Crystal & Symmetry & Method & Result \\
\hline
CrO(PO4) & P4/n & r2SCAN+U+rVV10 & cell volume V 152.5 Å³; number of formula units Z 2; volume per atom 10.89 Å³ \\
Li3N & P6/mmm & PBE & cell volume V (Z = 1) 44.28 Å³ \\
AuBO2 & Cc & MACE-MPA-0 (machine-learned potential) & cell volume V 256.4 Å³; number of atoms in the cell 16; volume per atom 16.03 Å³ \\
C11H7NO2 & P-1, #2 & r2SCAN+rVV10 & cell volume V 409.1 Å³; number of formula units Z 2 \\
CaLaN & P4/nmm, #129 & optB88-vdW & cell volume V 155.1 Å³; number of formula units Z 2 \\
CaWO4 & I41/a & r2SCANh & cell volume V 310.6 Å³; number of atoms in the cell 24 \\
Zn4TeSe2S & P-42m & PET-OMat-S+D3(BJ) (machine-learned potential) & cell volume V 185.3 Å³; number of atoms in the cell 8 \\
La2LuAl3O9 & P-3m1 & PBE & cell volume V 161.3 Å³; number of atoms in the cell 15; volume per atom 10.75 Å³ \\
IrRhY2Zn & Imm2, #44 & r2SCAN & cell volume V 198.4 Å³; number of atoms in the cell 10; volume per atom 19.84 Å³ \\
zinc-blende AlP & F-43m, #216 & PBEsol & cell volume V (Z = 4) 163.8 Å³ \\
N9Sc2Ti6W & P1, #1 & r2SCAN & cell volume V (Z = 3) 534.6 Å³; volume per atom 9.900 Å³ \\
BrClCo & I212121, #24 & r2SCAN+U & cell volume V (Z = 4) 344.4 Å³; volume per atom 28.70 Å³ \\